Benchmark for AlB2-type TaB2

Band gap. In the lab it is 0 eV (metallic, no gap). Calculations give 0.00 eV with vdW-DF-C09, 0.00 eV with N12, 0.00 eV with DFT (LDA), 0.00 eV with HISS, 0.00 eV with TPSS, 0.00 eV with AM05+SOC, 0.00 eV with DFT-PBEsol, 0.00 eV with WC, 0.00 eV with BLYP, 0.00 eV with DFT-HSE06, 0.00 eV with rSCAN, 0.00 eV with DFT-r2SCAN, 0.00 eV with LAK and 0.00 eV with DFT-PBE.

Entropy at 300 K. In the lab it is 44.4 J/(mol K) (standard entropy, 298 K) and 46 J/(mol K) (standard entropy, hexagonal, 298 K). Calculations give 47.58 J/(K mol TaB2) with DFT-PBEsol and 48.66 J/(K mol TaB2) with PET-OMAD-S (machine-learned potential).

Thermal expansion at 300 K. Measurements give 8.2 10⁻⁶/K, 8.4 10⁻⁶/K (293 to 1923 K) and 8.5 10⁻⁶/K. Calculations give 6.068 10⁻⁶/K with DFT-PBEsol, 6.6 10⁻⁶/K with PBEsol, fully quasi-harmonic, 7.871 10⁻⁶/K with PET-OMAD-S (machine-learned potential), 7.1 10⁻⁶/K with DFT-r2SCAN, 7.2 10⁻⁶/K with r2SCAN, quasi-harmonic to first order and 6.4 10⁻⁶/K with PBEsol, quasi-harmonic to first order.